Calculated properties

vanadium trichloride (VCl3) in P-1, No. 2 by r2SCAN + SOC => magnetic anisotropy ΔE 0.010 meV per magnetic atom
Y4PdGa in C2/c, No. 15 by r2SCAN => calculated band gap 0.00 eV
LaNi2Cu in R-3m, No. 166 by r2SCAN => real dielectric function ε1(633 nm) -2.5, ε″(633 nm) 18
Zr2Pd3Ag in P4mm by r2SCAN => number of 4d electrons per zirconium atom in filled states 2.9, Zr 4d-band center vs. EF (occupied states) -2.49 eV, number of 4d electrons per palladium atom in filled states 9.2, Pd 4d-band center vs. EF (occupied states) -3.27 eV, number of 4d electrons per silver atom in filled states 9.7, Ag 4d-band center vs. EF (occupied states) -5.36 eV
TaNiAl in Imma by r2SCAN => tantalum electric field gradient (Vzz) -6.02 ×10²¹ V/m², asymmetry parameter of the electric field gradient at Ta 0.82, magnitude of the Ta quadrupole coupling constant 461 MHz, highest Ta NQR frequency 91.7 MHz, nickel electric field gradient (Vzz) -1.93 ×10²¹ V/m², asymmetry parameter of the electric field gradient at Ni 0.89
HfZrO4 in Pc, La on Zr's site next to Si on Hf's site, an ordered alloy by HSE06 (remark: the host may rearrange around La_Zr–Si_Hf(+1)) => pairing energy (positive if bound) for La_Zr[0] + Si_Hf[+] ⇌ (La_Zr-Si_Hf)[+] 0.89 eV
Sr3PdCu in P21/m, No. 11 by r2SCAN => single-crystal elastic constant C46 -2.8 GPa
BaSr2CaSe3S in Pm, No. 6 by r2SCAN => ⟨ε∞⟩ 4.729, orientationally averaged refractive index in the long-wavelength limit 2.175
MgZr3O in Cmcm by r2SCAN => absorptive part ε2 of the interband dielectric function averaged from 800 to 2500 nm 29
Zr5Se4 in I4/m, No. 87 by r2SCAN => formation energy per atom -1.28 eV per atom
BiSb2GaSe6 in Cm, sheet, 3 layers by LDA (remark: doubtful) => surface electron affinity χ 5.28 eV
ZrMnAl5 in P4/mmm, No. 123 by r2SCAN => R at λ = 450 nm 48 %, R at λ = 550 nm 52 %, R at λ = 633 nm 57 %, R at λ = 650 nm 58 %
CeThS4 in P4/mmm, No. 123 by r2SCAN => hole eff. mass (ab plane) 0.78 m₀, m*h,∥c 0.56 m₀
Yb2MoN4 in P21/c, No. 14 by r2SCAN (remark: the magnetic order is undecided) => net spin moment 0.21 μB/atom
C9H10AgNO3 in P21, No. 4, (001)-oriented surface, H-terminated, with H and C beneath, from the bulk band edges by HSE06 => surface electron affinity χ 1.50 eV
La3Rh4Sn4 in I-43m by r2SCAN => total spin magnetic moment with spin-orbit coupling 1.11 μB per formula unit
HgZn2S3 in Imm2, No. 44, (100)-oriented surface, 5.8 Å slab by r2SCAN => calculated minimum direct band gap 2.147 eV
Mg3ZnO4 in Pmmm, No. 47, V_Zn, at the chemical potential limit most favorable to the defect by r2SCAN with HSE06 band edges (remark: further charges may be stable) => formation energy for EF in the middle of the band gap 0.46 eV
GdAgOSe in P4/nmm, +3% biaxial strain in the (001) plane by r2SCAN => net spin moment 1.75 μB/atom
Rb2NaIn3Br6 in C2/m by r2SCAN+rVV10 shifted to the HSE06 gap => zero-frequency electronic refractive index 1.96, high-frequency dielectric constant 3.85, index of refraction n for 589 nm light 2.05, Δn (long-wavelength limit) 0.010, refractive-index anisotropy at 589 nm 0.013, Vd 15
Mg2MnRhAs2 in Ibam, No. 72 by r2SCAN => single-crystal elastic constant C44 40.8 GPa, single-crystal elastic constant C55 29.8 GPa, single-crystal elastic constant C66 47.3 GPa
yttrium nickelate (YNiO3) in P63cm, No. 185 by HSE06 => maximum magnitude of the atomic-sphere moment μ(Ni) 1.01 μB; vs expt.: YNiO3 (monoclinic perovskite, P21/c): ordered moment 0.7 μB (for Ni, Ni4+ site of charge-disproportionated structure)
Ba2SnSbAs in P21/m, No. 11, conduction-band electrons by r2SCAN + SOC (remark: The undoped crystal's own electrons and holes change the coefficient by 10 μV/K or more up to 10¹⁸ per cm³ at 300 K, up to 10¹⁹ at 600 K and up to 10¹⁹ at 900 K, and the second set's often at heavier doping and lower temperature too. Those values hang on the gap, and on giving electrons and holes the same relaxation time. r2SCAN usually makes a gap too narrow. HSE06 gives these bands a gap of 0.28 eV) => Seebeck coefficient at 900 K and a carrier concentration of 1e+18 cm⁻³ -107 uV/K, Seebeck coefficient at 900 K and a carrier concentration of 1e+19 cm⁻³ -127 uV/K, Seebeck coefficient at 900 K and a carrier concentration of 1e+20 cm⁻³ -138 uV/K
Rb2AuCuSe2 in C2/m, No. 12, using the Cs2AuCuSe2 cell parameters by r2SCAN => lowest q = 0 optical phonon frequency ν_opt (minus sign if imaginary) 24.17 1/cm, ⟨ε∞⟩ 4.064, orientationally averaged refractive index in the long-wavelength limit 2.016
Y3PdAg2 in P4/mmm, No. 123, Au_Pd, site fraction 1/4 by r2SCAN => lattice parameter a 3.583 Å, cell parameter along the c axis 10.82 Å, mean dopant–neighbour distance over the 8 closest atoms 3.074 Å, change in average atomic volume 0.592 %
interface of InxGa1−xAs (x = 0.75) with InxGa1−xAs (x = 0.625) grown on InP(110) by HSE06 + SOC => conduction band offset of In0.625Ga0.375As with respect to In0.75Ga0.25As 0.025 eV, valence band offset of In0.75Ga0.25As with respect to In0.625Ga0.375As 0.055 eV, calculated Eg(In0.75Ga0.25As) 0.473 eV, calculated Eg(In0.625Ga0.375As) 0.553 eV
RbBiMnCl6 in P-31c by r2SCAN+U+rVV10 => local magnetic moment on Mn 4.50 μB
Sc2TiGaC in P4/mmm, No. 123 by r2SCAN => scandium electric field gradient (Vzz) -10.0 ×10²¹ V/m², asymmetry parameter of the electric field gradient at Sc 0.14, magnitude of the Sc quadrupole coupling constant 53.3 MHz, highest Sc NQR frequency 11.4 MHz, titanium electric field gradient (Vzz) -15.9 ×10²¹ V/m², asymmetry parameter of the electric field gradient at Ti 0.00
Y2Se2S in Cmcm by r2SCAN + SOC (remark: The undoped crystal's own electrons and holes change the coefficient by 10 μV/K or more up to 10¹⁸ per cm³ at 900 K, and the second set's often at heavier doping and lower temperature too. Those values hang on the gap, and on giving electrons and holes the same relaxation time. r2SCAN usually makes a gap too narrow. HSE06 gives these bands a gap of 1.27 eV) => intrinsic Seebeck coefficient along the a axis at 600 K -395 uV/K, intrinsic Seebeck coefficient along the a axis at 900 K -310 uV/K, thermopower S (undoped, b direction, 600 K) -219 uV/K, thermopower S (undoped, b direction, 900 K) -178 uV/K, intrinsic Scc(600 K) 348 uV/K, intrinsic Scc(900 K) 234 uV/K
CrVO3 in P1, No. 1 by r2SCAN+U => net spin moment 0.00 μB/atom
TlAgNpS3 in Cmcm, No. 63 by r2SCAN => ΔE to next VB (same spin) 0.10 eV
Yb5Cu2Cd in I4/mcm, No. 140 by r2SCAN (remark: metallic, and in good metals electrons carry most of the heat) => Pugh's ratio B/G 2.15, compressional wave velocity 2.66 km/s, speed of sound (transverse waves) 1.42 km/s, Debye sound velocity vD 1.59 km/s, Debye temperature θD 160 K, glass limit of κ_lat 0.35 W/(m K)